Calculated properties

Within r2SCAN, AuIn2 in Fm-3m, No. 225 is found to have a dν/dP of the highest-wavenumber mode of 4.6 cm-1/GPa, a Grüneisen parameter of the highest-frequency mode of 2.50, a lowest Grüneisen parameter among modes from 50 cm-1 upward of 2.0 and a bulk modulus of 65 GPa.
K2SSbScTe3 in Pm, No. 6 (-1.2% uniaxial strain along [001]) was studied in r2SCAN, where its distance from Sb to its farthest first-shell neighbor equals 3.202 Å and its mean strain normal to the load axis equals 0.301 %.
HfN2Nb in Pbcm, No. 57 was studied in r2SCAN, where its imaginary dielectric function ε_2 (interband only) at 3 eV equals 11 and its imaginary dielectric function ε_2 (interband only) at 5 eV equals 8.5.
The complex formed by a substitutional B impurity at the Ga site and an As vacancy in AsGa was studied in HSE06 (remark: the host may rearrange around B_Ga–v_As(-1); B_Ga–v_As can rearrange into a lower defect; shallow levels aren't counted), where its lowest charge at which the defect is stable equals -1 e.